* monoclinic C₂₃H₁₉N₃S₂ [C2]: r2SCAN+rVV10 effective electron mass in the c direction 2.1 m0, me*[010] 2.4 m0, conduction-band effective mass along the bc-plane normal 38 m0
* orthorhombic Ca-Y-Ni-In compound CaYNi₄In₂ [Pmm2]: r2SCAN unscreened plasma energy of the conduction electrons 3.81 eV, minimum Drude plasma frequency over polarization directions 3.63 eV, lowest plasmon energy ħω_pl 12.31 eV, plasmonic FOM (−Re ε/Im ε) at 633 nm 0.31, solar absorptance αs (opaque) 38 %, T_vis of a 10 nm film 30 %
* tetragonal Ba-Au compound BaAu₂ [I4₁/amd]: r2SCAN intraband plasma frequency 3.52 eV, root-mean-square Fermi velocity 6.13 ×10⁵ m/s, figure of merit ρ0λ 26.0 ×10⁻¹⁶ Ω m², minimum plasma energy ħω_p 2.77 eV, maximum Drude plasma frequency 4.67 eV, ρλ product along the best axis 14.6 ×10⁻¹⁶ Ω m²
* melilite-type Ba₂ZnGe₂OS₆: r2SCAN mean linear thermal expansivity at 1000 K 11.5 10⁻⁶/K
* MgGaAlTe2Se2 [C2]: r2SCAN and r2SCAN+rVV10 high-frequency dielectric constant ε∞ 6.30, ε_ionic 2.64, n 2.51, Δn 0.041, electronic zero-frequency reflectivity R(0) 0.185, electronic polarizability 30.5 Å³ per formula unit
* ZnMoF5 [C2/c], (001) surface, ending in half a plane of ZnF over F: r2SCAN+U Δz of surface Zn (positive away from the slab center) -1.81 Å, Δz of surface F (positive away from the slab center) -0.59 Å
* Cr2FeAl [Pmmm], +2.4% biaxial strain in the (001) plane: PET-OMat-S (machine-learned potential) lowest optical phonon frequency at Γ (imaginary shown as negative) 140.4 cm⁻¹
* CeCoSb2 [P4/nmm]: r2SCAN Ce-site μ_spin magnitude (incl. SOC) 0.81 μ_B, Co-site μ_spin magnitude (incl. SOC) 1.43 μ_B, spin contribution to the total magnetic moment with SOC 0.58 μB per formula unit
* tetragonal Tl₉CmTe₆ [I4/m]: r2SCAN+rVV10 occupation n_5s per Te atom 1.7, VBM-referenced center of mass of the occupied Te 5s partial DOS -10.66 eV, occupation n_5p per Te atom 4.3, VBM-referenced center of mass of the occupied Te 5p partial DOS -1.96 eV
* monoclinic NdFeGe₂O₇ [P2₁/c]: r2SCAN+U crystallographic density Dx 5.47 g/cc, formation energy ΔEcp relative to the most competing phases -2 meV per atom
* tetragonal Ti-V-Pd compound Ti₂VPd₁₂ [I4/m]: r2SCAN density of states N(E) averaged over approximately EF ± 0.4 eV 0.811 states/eV per atom, spin polarization ratio near the Fermi energy 10.90 %, maximum spin magnetic moment on a single atom 1.910 μ_B
* tetragonal YZrS (yttrium zirconium sulfide) [P4/nmm]: r2SCAN (remark: metallic, and in good metals electrons carry most of the heat) Pugh's ductility index (B/G) 1.79, longitudinal wave velocity 5.46 km s⁻¹, transverse speed of sound 3.09 km s⁻¹, average sound speed v_avg 3.44 km s⁻¹, Debye temperature θD 361 K, glass limit of κ_lat 0.81 W m⁻¹ K⁻¹
* orthorhombic Y₃PSe₂ [Immm]: r2SCAN K0 84 GPa
* orthorhombic Sr-La-Pd-Au compound SrLaPd₆Au₄ [Immm]: r2SCAN mean atomic volume 19.6 Å³/atom
* Ag4PdF5 [I4/m]: r2SCAN (remark: metallic, and in good metals electrons carry most of the heat) Pugh's ductility index (B/G) 3.93, longitudinal wave velocity 3.50 km s⁻¹, transverse speed of sound 1.53 km s⁻¹, average sound speed v_avg 1.72 km s⁻¹, Debye temperature θD 210 K, glass limit of κ_lat 0.61 W m⁻¹ K⁻¹
* monoclinic C₇H₅O₂Cl [P2₁]: r2SCAN+rVV10 hull distance 265 meV per atom, cohesive energy 5.12 eV per atom, crystallographic density Dx 1.69 g/cc
* monoclinic BaBiO(BO₃) [C2/m]: r2SCAN occupation n_5p per Ba atom 5.9, VBM-referenced center of mass of the occupied Ba 5p partial DOS -10.46 eV, occupation n_6s per Bi atom 1.7, VBM-referenced center of mass of the occupied Bi 6s partial DOS -8.06 eV, occupation n_6p per Bi atom 1.5, VBM-referenced center of mass of the occupied Bi 6p partial DOS -2.80 eV
* ZrNbAl6 [P4/mmm]: r2SCAN occupation n_4d per Zr atom 3.5, EF-referenced center of mass of the occupied Zr 4d partial DOS -1.93 eV, occupation n_4d per Nb atom 4.7, EF-referenced center of mass of the occupied Nb 4d partial DOS -2.15 eV, occupation n_3p per Al atom 2.1, EF-referenced center of mass of the occupied Al 3p partial DOS -3.48 eV
* cubic ordered Mg₀.₂₅Zn₀.₇₅Se [P-43m], Al on the Zn site: DD-RSH-CAM transition level ε(+/0) measured from the VBM 3.31 eV, transition level ε(+/0) measured down from the CBM 0.03 eV
* orthorhombic AgBiSCl₂ [Cmcm]: r2SCAN with spin–orbit coupling (remark: The undoped crystal's own electrons and holes change the coefficient by 10 μV/K or more up to 10¹⁹ per cm³ at 900 K, and the second set's often at heavier doping and lower temperature too. Those values hang on the gap, and on giving electrons and holes the same relaxation time. r2SCAN usually makes a gap too narrow. HSE06 gives these bands a gap of 1.55 eV) intrinsic Seebeck coefficient at 600 K with DOS scattering -540 μV/K, intrinsic Seebeck coefficient at 900 K with DOS scattering -400 μV/K
* monoclinic Y₅ScAs₆ (yttrium scandium arsenide) [C2/m]: r2SCAN Y 4d PDOS at EF (states/eV/Y atom) 0.090, Sc 3d PDOS at EF (states/eV/Sc atom) 0.093, As 4s PDOS at EF (states/eV/As atom) 0.00, As 4p PDOS at EF (states/eV/As atom) 0.071
* tetragonal Zn-Sn-Bi compound ZnSnBi₂ [P4/mmm]: LDA (remark: doubtful: it includes the strain energy of another functional's geometry) formation energy 0.21 eV per atom
* rock-salt SrO [Fm-3m]: rSCAN hole conductivity effective mass (directional harmonic mean) 0.882 m0
* La3MgPd2 [P4/mmm]: r2SCAN average Bader volume of La 25.5 Å^3, average Bader volume of Mg 29.3 Å^3, average Bader volume of Pd 28.4 Å^3
* orthorhombic GaAsO₄ [Cmmm]: BLYP me* 0.23 m0
* SrAl2Ge2O8 [P-3]: HSE06 computed smallest direct band-gap energy Eg,dir 5.86 eV, computed band gap including spin-orbit coupling 5.73 eV
* rhombohedral In₂Sn₃S₃Te₃ [R3m]: rVV10 mean atomic volume 29.1 Å³/atom
* tetragonal La-Mg-Ga compound LaMg₆Ga₂ [P4/mmm]: r2SCAN real part of the dielectric function at 633 nm -15, imaginary relative permittivity (2nk) at 633 nm 27
* PtAuIn2 [P-3m1], (10-10) surface, ending in In over PtAu: r2SCAN γ_surf 0.79 J m⁻²
* CsCa2Br5 [Immm]: r2SCAN+rVV10 hull distance 24 meV per atom, cohesive energy 3.83 eV per atom, crystallographic density Dx 3.96 g/cc
* tetragonal MgCdGe₂P₄ [I-4]: HSE12s computed E_gap 2.13 eV
* tetragonal La₃Ti₂O₇ (lanthanum titanium oxide) [I4/mmm]: r2SCAN dNN(Ti–O) 1.96 Å, dNN(La–O) 2.34 Å